First-principles data

orthorhombic TlBa2NiO5 (Imma) by r²SCAN+U → magnetic moment 0.00 μB/formula unit
monoclinic Si7N9 (P2_1/m) by DFT-r2SCAN → magnetic moment 0.00 μB/formula unit
rhombohedral Y2Zn2Ge2Te (R-3m) by DFT-PBE → magnetic moment 0.00 μB/formula unit
CrAlSe3 (Cmc21) by rev-vdW-DF2 → magnetic moment 3.0 μB/formula unit
tetragonal CsPtUNSe (P4/nmm) by DFT-PBE → magnetic moment 1.42 μB/formula unit
Sc2OSe2 (C2/m) by DFT-HSE06 → magnetic moment 0.00 μB/formula unit
tetragonal Fe2SeTe (P4mm) by r²SCAN+rVV10 (remark: other calculations of this phase find no net moment) → magnetic moment 4.86 μB/formula unit
HfRh3 (Pm-3m) by rVV10 → magnetic moment 0.00 μB/formula unit
orthorhombic LuTa3B5 (Cmcm) by DFT-PBE → magnetic moment 0.00 μB/formula unit
hexagonal Mn6PbSn (P-6m2) by DFT-r2SCAN → magnetic moment 8.1 μB/formula unit
tetragonal Mn2Co2Ni2SnGe (P-4m2) by DFT-r2SCAN → magnetic moment 9.40 μB/formula unit
monoclinic Li15FeO7N (Cm) by DFT-r2SCAN → magnetic moment 0.00 μB/formula unit
SrAu3Al4 (P4/mmm) by DFT-r2SCAN → magnetic moment 0.00 μB/formula unit
rhombohedral K2U(BO3)2 (R-3m) by r²SCAN+U → magnetic moment 2.00 μB/formula unit
trigonal Co3Pd2Ni3 (P3m1) by DFT-HSE06 (remark: another spin order may be lower) → magnetic moment 8.66 μB/formula unit
tetragonal TiMn2Rh (I4/mmm) by DFT-r2SCAN → magnetic moment 0.00 μB/formula unit